Calculated properties

LiYbAs [P6̄2m] was studied in r2SCAN, where its formation energy equals -1.21 eV/atom.
Within r2SCAN, fergusonite YNbO4 [C2/c] is found to have a mean electron effective mass of 1.70 m_e.
Within r2SCAN, VRu2Rh [Cmcm] is found to have a largest atomic moment of 0.55 μB, a magnetisation of 0.08 T, a size of the spin polarisation at Fermi level of 1 % and a lead of parallel spins over the best other order of 7 meV per magnetic atom.
Within PBE, MgAgAs-type TiPtGe (+0.8% uniaxial strain along [001]) is found to have a static dielectric constant of 25.0.
Within r2SCAN, lithium tetraborate [C2] is found to have a density of 2.99 g/cm³, an energy above competing phases of 62 meV/atom and a cohesive energy of 6.20 eV/atom. In the lab, Li2B4O7 (diomignite, I41cd) shows a density of 2.44 g/cm³ (natural mineral, directly measured).
Within PBE, a (112̄0)-oriented α-arsenic surface (9.5 Å film) is found to have a theoretical band gap of 0.00 eV. When bulk As (amorphous) is measured, the band gap is 1.18 eV (300 K).
Within HSE06, rock-salt AgF [Fm-3m] is found to have a formation energy of -1.06 eV/atom. In the lab, it shows a formation enthalpy of -48.5 kcal/mol (NaCl type, 298 K).
perovskite potassium magnesium fluoride was studied in PBEsol, where its Poisson's ratio (Hill average) equals 0.235, its longitudinal speed of sound in a polycrystal equals 6.619 km/s, its transverse speed of sound in a polycrystal equals 3.893 km/s and its elastic Debye temperature equals 551.3 K. Measurements on it find a Poisson's ratio of 0.233 (perovskite, single crystal, 293 K, Hill average of single-crystal constants, ultrasonic pulse), a longitudinal speed of sound of 6.669 km/s (perovskite, single crystal, 293 K, Hill average of single-crystal constants, ultrasonic pulse), a transverse speed of sound of 3.934 km/s (perovskite, single crystal, 293 K, Hill average of single-crystal constants, ultrasonic pulse) and a Debye temperature of 556.5 K (cubic perovskite, 293 K, from elastic constants, from room-temperature elastic constants, Hill average, ultrasonic pulse).
Within r2SCAN, LuHfTaO₆ [Cc] is found to have a density of 9.98 g/cm³, an energy above competing phases of 35 meV/atom and a cohesive energy of 7.55 eV/atom.
Within r2SCAN, CsPd₄PTe₂ [P4/mmm] is found to have a volume of 23.8 Å³/atom.
MoNi₄Pd₄ [I4/mmm] was studied in PBE, where its largest atomic moment equals 0.20 μB, its magnetisation equals 0.07 T, its size of the spin polarisation at Fermi level equals 37 % and its lead of parallel spins over the best other order equals 0.9 meV per magnetic atom.
Within r2SCAN, ZrB₆ [Pm3̄m] is found to have a formation energy of -0.06 eV/atom.